DFT results

[r2SCAN meta-GGA] Ni2HfSb (P63/mmc), (20-23) surface, no spin: surface formation energy = 1.75 J/m2
[r2SCAN meta-GGA] orthorhombic AgLa₆Mg₅ (Cmmm): visible light transmittance of a 10 nm film = 30 %, spectral extent of optical hyperbolicity = 0.00 eV, mean imaginary dielectric constant ε₂ due to interband transitions at wavelengths of 800 to 2500 nm = 32
[r2SCAN meta-GGA] tetragonal Ge₂InNi₉ (P4/mmm): DOS at EF = 0.69 per eV per atom
[r2SCAN meta-GGA] monoclinic Au₈Ga₃La₃ (C2/m): density of states at the Fermi level with spin-orbit coupling = 0.45 per eV per atom
[LAK] Mn2Mo3O8 (P63mc): E_f = -2.18 eV/atom
[r2SCAN+DMFT at 300 K with a fixed double counting, paramagnetic] tetragonal B₂Fe₃ (P4/mbm), double counting: fixed, bands: r2scan, kelvin: 300: paramagnetic DMFT band gap = 0.0 eV, largest long-time local moment (z component, paramagnetic DMFT) = 1.02 μ_B, maximum instantaneous local moment along a single axis (DMFT) = 2.05 μ_B
[r2SCAN+U] Mg3VO4 (P2/c), at 600 K: lattice thermal conductivity = 11 W m⁻¹ K⁻¹, lattice thermal conductivity κl in the absence of isotopic disorder = 11 W m⁻¹ K⁻¹, lattice thermal conductivity at a grain size of 100 nm = 7.9 W m⁻¹ K⁻¹, phononic thermal diffusivity = 2.6 mm²/s, constant-volume heat capacity = 4.04 MJ/(m³ K), heat-capacity-weighted anharmonic phonon linewidth as a percentage of frequency = 1.8
[r2SCAN meta-GGA] monoclinic Ba₂SnZn (P2₁/m): Vzz(Zn) = 10.7 ×10²¹ V/m², ηQ(Zn) = 0.17, magnitude of the Zn quadrupole coupling constant = 31.6 MHz, highest nuclear quadrupole resonance frequency of zinc = 9.42 MHz, Vzz(Sn) = -5.84 ×10²¹ V/m², ηQ(Sn) = 0.76
[r2SCAN meta-GGA] monoclinic BaK₂O₄Pu (P2/m): magnetization M = 0.00 μB/atom
[r2SCAN with HSE06 band edges] orthorhombic AsPSnZn (I2₁2₁2₁), substitutional aluminum impurity at the zinc site: donor ionization energy (+1/0) = 0.01 eV
[rVV10] PbCdS2 (C2/m): cell volume per atom = 24.1 A^3/atom
[r2SCAN+U] tetragonal KNpO₄Sr (I4mm): E_f = -2.96 eV/atom
[r2SCAN+rVV10] Mg2PtO4 (Pbam): CBM effective mass = 0.83 mₑ
[r2SCAN+rVV10] triclinic Br₁₅C₄Pr₁₀ (P1̄): average net Bader charge per Pr atom = 1.70 e, average net Bader charge per C atom = -1.43 e, average net Bader charge per Br atom = -0.75 e
[r2SCAN+rVV10+SOC] triclinic Ag₃Cu₄ (P1), neutral silver monovacancy (next to 5 Ag and 7 Cu), 35-atom host supercell: density of states within about 0.4 eV of the Fermi energy = 0.287 states/eV per atom
[DFT (PBEsol)] La2ZnSi (P21/m), (010) surface, 4.1 Å film: density of states within about 0.2 eV of the Fermi energy = 1.178 states/eV per atom
[HSE06 hybrid DFT] monoclinic Ag₂MnO₆Tl₂ (C2/m): theoretical lowest direct bandgap = 1.31 eV, theoretical energy gap including spin-orbit interaction = 1.21 eV
[SCAN] trigonal CMo₂N₃Ta₂ (P3m1): density of states within about 0.2 eV of the Fermi energy = 0.308 states/eV per atom
[r2SCAN+rVV10] rhombohedral Sb₄SeTe₂ (R3̄m): real relative permittivity (n² − k²) at 633 nm = 13, imaginary part of the dielectric function at 633 nm = 44
[r2SCAN+U] SrMnO2Cl (Cmcm): ΔE_hull = 0.0 meV/atom, density = 3.79 g/cm3
[r2SCAN meta-GGA] LaMg2AuGa (I4mm), (112) surface, ending in Ga over LaMg2: work function φ = 3.88 eV
[r2SCAN meta-GGA] Sc₀.₇₅In₀.₂₅TaO₄ (P2/c), random mixed crystal: average In–O nearest-neighbor distance = 2.16 Å, average Sc–O nearest-neighbor distance = 2.12 Å
[r2SCAN meta-GGA] (101) tetragonal Bi₂MgNi₂Zr surface (I4̄2d), terminated by half a plane of Ni over MgBi, from the bulk band edges: E_vac − E_CBM = 3.67 eV
[r2SCAN meta-GGA] cubic BiRh₇ (Fm3̄m): ε″ (interband, 0.5 eV) = 135, ε″ (interband, 0.75 eV) = 109, ε″ (interband, 1 eV) = 68, ε″ (interband, 1.25 eV) = 51, ε″ (interband, 1.5 eV) = 42, ε″ (interband, 2 eV) = 32
[r2SCAN meta-GGA] orthorhombic B₃NbZr (Cmcm): rigidity modulus = 222 GPa, E = 516 GPa, Poisson's coefficient ν = 0.16, density = 6.70 g/cm3, bulk modulus under hydrostatic loading = 256 GPa, A^U = 0.13
[r2SCAN+D3] a-Si₅As₂₇Te₁₂.₂S₅₅.₈ (at.%) (remark: a learned potential made the glass): formation energy = -0.120 eV/atom
[r2SCAN meta-GGA] monoclinic Pt₂Sc₃Y₂ (C2/m): yttrium 4d density of states at the Fermi energy per eV per yttrium atom = 1.32, scandium 3d density of states at the Fermi energy per eV per scandium atom = 0.91, platinum 5d density of states at the Fermi energy per eV per platinum atom = 0.13
[r2SCAN+rVV10 and HSE06] monoclinic Al₂Cl₈Eu (P2/c): clamped-ion dielectric permittivity ε(∞) = 2.66, phonon contribution to the static permittivity = 1.95, refr. index = 1.63, n_max − n_min = 0.065, below-bandgap Fresnel reflectance = 0.057, electronic polarizability = 25.1 Å³ per formula unit
[r2SCAN meta-GGA] tetragonal Cr₂Ir₃Mg (P4/mmm): Vzz(Mg) = -0.54 ×10²¹ V/m², ηQ(Mg) = 0.00, magnitude of the Mg quadrupole coupling constant = 2.61 MHz, highest nuclear quadrupole resonance frequency of magnesium = 0.784 MHz, Vzz(Cr) = -1.51 ×10²¹ V/m², ηQ(Cr) = 0.00
[r2SCAN meta-GGA] Na2YbMgS3 (Pnma): magnetization M = 0.00 μB/atom
[r2SCAN meta-GGA] tetragonal NbO₄Zr (I4₁md): bulk modulus = 223 GPa
[MACE-MPA-0 (machine-learned potential)] trigonal Co₇Ni₂Pt (P3m1): E_f = 0.04 eV/atom